First-principles data

At the DFT (r2SCAN) level, BaLiN (P6₃/mmc, #194) shows a lattice mismatch strain on Si(111) (best symmetry-preserving match) of 0.5 %, a MCIA on the silicon (111) substrate for mismatch up to 2% of 13 Å², an ε_misfit for the best simple lattice match to Si(111) without symmetry breaking of 0.5 % and an ε_misfit on Si(111) (best simple lattice match) of 0.5 %.